Calculated properties

formula  space group  system  functional  max. long-lived d moment (PM state) [μ_B]  max. d-shell μ_inst [μ_B]  mass enhancement factor
MoO₂I₂  #15  2 GPa  PBEsol+DMFT  0.083  1.637  1.032